DFT results

| crystal | space group | functional | plasma frequency [eV] | rms electron group velocity at E_F [×10⁵ m/s] | figure of merit ρ_0λ [×10⁻¹⁶ Ω m²] | minimum plasma frequency [eV] | largest intraband plasma frequency [eV] | ρλ along the most favorable axis [×10⁻¹⁶ Ω m²] |
|---|---|---|---|---|---|---|---|---|
| Ag2Hf3Mg2 | Cmmm | DFT-r2SCAN | 3.62 | 3.83 | 16.6 | 2.33 | 4.28 | 13.0 |